DFT results

TeSe2 (C2, #5), uniaxially strained by +1.6% along [010], zero transverse strain by r2SCAN+D3(BJ) → wavenumber of the lowest-lying optical phonon at the Brillouin zone centre (negative if imaginary) 100.5 1/cm